K2GaIO6 (Fm-3m, #225); r2SCAN; unit-cell volume (40 atoms) 469.6 Å³
GaAlO3 (R-3, #148); PET-OMAD-S (machine-learned potential); unit-cell volume (hexagonal axes) 274.1 Å³; number of atoms in the cell 30
strontium zirconate (R3m, #160); PBEsol; unit-cell volume (hexagonal axes) 214.9 Å³; number of atoms in the cell 15
TaMo2N3 (Amm2, #38); optB88-vdW; unit-cell volume 125.6 Å³; number of formula units Z 2
In5P4Sb (R3m, #160); PBEsol; unit-cell volume (hexagonal axes) 813.8 Å³; number of atoms in the cell 30; volume per atom 27.13 Å³
PdSb2 (C2/c); PBEsol; unit-cell volume 294.9 Å³; number of atoms in the cell 12
Mg2CuAsS (P3m1, #156); r2SCAN; unit-cell volume (5 atoms) 104.9 Å³
AlInSe3 (R3m, #160); vdW-DF; unit-cell volume (hexagonal axes) 418.1 Å³; number of formula units Z 3
BaHfN2 (P4/nmm, #129); r²SCAN+rVV10; unit-cell volume 142.0 Å³; number of formula units Z 2
cubic vacancy-ordered double perovskite rubidium hexaiodotellurate; rVV10; unit-cell volume 1580 Å³; number of atoms in the cell 36
La5YAu4Hg2 (I4mm, #107); PBEsol; unit-cell volume (Z = 2) 622.9 Å³
ZrCoAs (F-43m); r2SCAN; unit-cell volume (Z = 4) 195.5 Å³
CaPdSn4 (Cmcm, #63); r2SCAN; unit-cell volume 601.1 Å³; number of formula units Z 4; volume per atom 25.04 Å³
Li3IrPd2 (P-6m2, #187); r2SCAN; unit-cell volume (6 atoms) 81.12 Å³
TaW2N3 (Cm, #8); PET-MAD-S 1.6 (machine-learned potential); unit-cell volume 124.2 Å³; number of formula units Z 2
Ga4B3As7 (R3, #146); r2SCAN; unit-cell volume (hexagonal axes, 42 atoms) 774.9 Å³; volume per atom 18.45 Å³
W2S3Se (P3m1, #156); GFN1-xTB (tight binding); unit-cell volume 104.6 Å³; number of formula units Z 1
TlCuZrSe3 (Cmcm); r2SCAN; unit-cell volume 579.2 Å³; number of formula units Z 4
LaPt2Al (R-3m, #166); PET-OMat-S (machine-learned potential); unit-cell volume (hexagonal axes) 254.0 Å³; number of formula units Z 3
Co9CuPd2 (Immm, #71); PBEsol; unit-cell volume 270.8 Å³; number of atoms in the cell 24
Zn2SSe (P-4m2, #115); PET-OMAD-S+D3(BJ) (machine-learned potential); unit-cell volume 80.47 Å³; number of formula units Z 1
Zn5SSe4 (I-4, #82); PBEsol; unit-cell volume 434.6 Å³; number of atoms in the cell 20
PrGdAg2O4 (P-3m1, #164); r2SCAN; unit-cell volume (Z = 1) 145.0 Å³; volume per atom 18.12 Å³
Hg8Cd15PdSe16S8 (P1, #1); r²SCAN+rVV10; unit-cell volume 1304 Å³; number of formula units Z 1
Cd5ZnS4Te2 (P3m1, #156); HSE06; unit-cell volume 331.3 Å³; number of atoms in the cell 12
Ti2NbV2Fe (C2/m); PET-OMat-S (machine-learned potential); unit-cell volume (12 atoms) 183.1 Å³
TaAl2 (P6422, #181); HSE06; unit-cell volume (9 atoms) 150.2 Å³
HfRhZn2 (Cmm2); r2SCAN; unit-cell volume 126.0 Å³; number of atoms in the cell 8
rutile tantalum dioxide; vdW-DF-cx; unit-cell volume (Z = 2) 70.25 Å³
CoPdSi2 (P21); PBEsol; unit-cell volume 97.43 Å³; number of formula units Z 2
Gd3Ga2Al10 (Imm2, #44); PBE+U; unit-cell volume 608.7 Å³; number of atoms in the cell 30
Hf3TiN4 (Imm2, #44); PET-OMat-S (machine-learned potential); unit-cell volume 179.5 Å³; number of atoms in the cell 16